Computed values

[rVV10] C18H19Cl2FeN6O3S2 (Cc) (remark: doubtful: the run may have ended in a false, metastable or unconverged electronic or spin state): calculated energy band gap = 0.52 eV
[r²SCAN] Ba3MgTaNbO9 (P3m1), at 300 K: intragranular κ_lat along the a axis (grain size 100 nm) = 3.8 W/m·K, intragranular κ_lat along the b axis (grain size 100 nm) = 3.8 W/m·K, single-grain lattice thermal conductivity κl (c axis, 100 nm grain) = 3.2 W/m·K
[r2SCAN+rVV10] Al(111) (Fm-3m)/BaGeF6(11-20) (R-3m) interface (remark: this method failed a lab check: work of separation): interface separation energy = 0.285 J/m2
[r²SCAN] CaBO2(OH) (P21/c): vibrational free energy F_vib at T = 50 K = 132 meV per atom, vibrational free energy F_vib at T = 100 K = 131 meV per atom, vibrational free energy F_vib at T = 200 K = 124 meV per atom, vibrational free energy F_vib at T = 298 K = 112 meV per atom, vibrational free energy F_vib at T = 600 K = 49 meV per atom, vibrational free energy F_vib at T = 1000 K = -82 meV per atom
[r2SCAN+rVV10] B1 C8 Rb1 (P-62m): mass density = 2.31 g/cc, signed distance to the hull of all other phases (positive above) = 23 meV per atom, cohesive energy (E_coh) = 6.97 eV per atom
[r2SCAN with HSE06 band edges] B1 yttrium nitride, S_N defect, growth conditions most conducive to defect formation (remark: further charges may be stable): energy of formation for net charge +1 with the electron chemical potential at the VBM = -0.68 eV, energy of formation for net charge 0 with the electron chemical potential at the VBM = 0.41 eV
[r²SCAN] Ni5ZnAl6 (Cmmm): CIELAB lightness = 77, redness (a*) = -3, CIELAB yellow-blue coordinate b* = -2, C* = 4
[the study of doping limits (r2SCAN, against HSE06's band edges)] scheelite-type SrZnF4: EF − EV at the p-type doping limit = 0.38 eV
[r2SCAN+rVV10] Ce2 Rb3 Sc1 Se6 (C2/m): energy above hull (E_hull) = 19 meV per atom, cohesive energy (E_coh) = 4.58 eV per atom, mass density = 4.71 g/cc
[r2SCAN+rVV10] YbSi2(11-21) (P6/mmm)/CrB4(100) (Pnnm) interface: interface separation energy = 3.96 J/m2, shortest nearest-neighbor distance across the interface = 2.16 Å, V_CPD = 0.354 eV
[HSEsol] Al2GeTe (I-42d): calculated energy band gap = 1.53 eV
[r²SCAN] Ga1 In4 Sr2 Zn3 (P-4m2): reflectivity for light of wavelength 450 nm = 60 %, reflectivity for light of wavelength 550 nm = 57 %, reflectivity for light of wavelength 633 nm = 62 %, reflectivity for light of wavelength 650 nm = 63 %
[r2SCAN+U] Co1 F4 Mg1 (I41md): mean Bader basin volume V_Bader of Mg = 4.5 Å^3, mean Bader basin volume V_Bader of Co = 9.2 Å^3, mean Bader basin volume V_Bader of F = 13.5 Å^3
[r²SCAN] Co3 Rh1 Zr4 (Pm): shear modulus μ = 44.1 GPa, Young's modulus = 119 GPa, negative ratio of transverse to axial strain = 0.35, mass density = 8.00 g/cc, bulk modulus = 129 GPa, universal anisotropy index A^U = 0.73
[r2SCAN+U] kutnahorite (CaMn(CO3)2), V_Ca^{0} defect, Ca-rich growth conditions: change in total magnetic moment = 0.0 μ_B
[r²SCAN] Cu3 F12 In1 Rb2 (C2/m): volume per atom = 15.4 Å³/atom